Calculated properties

Formula, Space group, Case, observed, Theory, Remark, Result
rock-salt SrTe, Fm-3m, -, -, MS2, -, harmonic mean of the directional hole effective masses 0.391 mₑ
tetragonal NdRh₂Ge₂, No. 139, -, -, GGA-PBE, -, ρ 8.94 g/cm^3; energy above the convex hull of competing phases -55 meV/atom; DOS at the Fermi level 0.59 per eV per atom
wurtzite BeS, No. 186, pressure: 10 GPa, BeS (F-43m) at ambient pressure: band gap 5.5 eV, GLLB-SC, -, calculated Eg 5.17 eV
monoclinic AlWO₄, No. 12, -, density 7.69 g/cm³ (single crystal), r²SCAN, -, ρ 7.69 g/cm^3; energy above the convex hull of competing phases -16 meV/atom; atomization energy per atom 6.53 eV per atom
hexagonal Zr₂FeNiSi₂, No. 189, -, -, r²SCAN, -, ΔHf -0.75 eV per atom
trigonal CaGaSiH, No. 156, -, -, MACE-MPA-0 (machine-learned potential), without LO-TO splitting, top zone-centre optical mode 1171 cm^-1
monoclinic ordered Ga₀.₄Al₀.₆P₀.₄As₀.₆, No. 8, -, -, GGA-PBEsol, -, harmonic mean of the directional hole effective masses 0.253 mₑ
rhombohedral LaB₃O₆, No. 146, -, -, GGA-PBE, -, ΔHf -2.71 eV per atom
CsNbF6, R-3, -, -, GGA-PBEsol, -, lowest zone-centre optic mode frequency (negative when imaginary) 50.36 cm^-1
tetragonal MnB₂O₄, No. 98, -, -, r2SCAN+U+rVV10, -, ΔHf -2.30 eV per atom
monoclinic Rb₂V₄O₉, No. 12, -, -, r²SCAN, -, ρ 3.48 g/cm^3; energy above the convex hull of competing phases 95 meV/atom; atomization energy per atom 5.55 eV per atom; DOS at the Fermi level 0.26 per eV per atom
Cd(OH)2, Cm, -, "Cd(OH)2 (P-3m1): formation enthalpy -133.41 kcal/mol (293 K, thermochemical)", r2SCAN+D4, -, ΔHf -1.19 eV per atom
tetragonal Ba₃CoO₅, No. 140, -, -, r²SCAN, -, net magnetic moment μ 0.00 μB per atom
zircon-type LuVO₄, -, -, -, GGA-PBEsol, doubtful, harmonic mean of the directional hole effective masses 6.735 mₑ
monoclinic Pb₂As₂O₇, No. 5, -, Pb2As2O7 (phase not stated): density 6.85 g/cm³ (given as specific gravity), r²SCAN, -, ρ 6.18 g/cm^3; energy above the convex hull of competing phases 41 meV/atom; atomization energy per atom 4.23 eV per atom
2H-SiC, -, (101̄0) in-plane biaxial strain of +1.5%, "unstrained SiC (3C, F-43m): Debye temperature 1200 K (quoted as acoustic-phonon Debye temperature, approximate); unstrained SiC (phase not stated): longitudinal speed of sound 12021 m/s (ceramic, direct sintered, density 3.147 g/cm3, ultrasonic), transverse speed of sound 7.3 km/s", GGA-PBEsol, -, "polycrystalline longitudinal sound velocity 11.87 km/s; speed of sound (shear waves, polycrystal) 7.580 km/s; Debye temperature from elastic constants 1129 K"
Mn2FeCl6, P42/mnm, -, -, r2SCAN+U+rVV10, -, ρ 3.19 g/cm^3
rhombohedral NaAl(BF₄)F₃, No. 146, -, -, r²SCAN, -, ρ 1.87 g/cm^3; atomization energy per atom 5.01 eV per atom
MoRuRhAl, P4mm, on the lattice of NbRuRhAl, -, r2SCAN+rVV10, -, mean density of states in a window of roughly ±0.2 eV centred on EF 0.773 states/eV per atom; mean carrier speed at the Fermi energy 3.649 10⁵ m/s
Li2V4O11, C2/m, -, -, r2SCAN+rVV10, -, cell volume per atom 11.0 A^3/atom
rhombohedral Rb₂Pb₂Se₃, No. 146, -, -, r2SCAN+rVV10, -, ΔHf -0.95 eV per atom
TaVS5, Pm, at 9 GPa, -, GGA-PBEsol, -, mean density of states in a window of roughly ±0.2 eV centred on EF 0.487 states/eV per atom
(H3O)Cl3·H2O, Pc, -, -, r²SCAN, -, ΔHf -0.76 eV per atom
PbCdCl4, I41/a, -, -, "r2SCAN, of the electrons alone, at long wavelengths", -, Δn 0.003; refractive index 1.975